First-principles data

Q: What does DFT (PBEsol) give for titanium digermanide in Immm?
A: The unit cell volume is 94.10 Å³ and the number of atoms in the cell is 6.